According to Meep, on r2SCAN with the gap of HSE06, cadmium metatitanate (CdTiO3) (space group Pnma) has an efficiency of one zone of a flat lens at a wavelength of 532 nm of 57.9 %.